DFT results

Task: estimate the DFT (PBEsol) result for AgIn2AsS2 [I-4m2].
Answer: unit cell volume (12 atoms) 303.7 Å³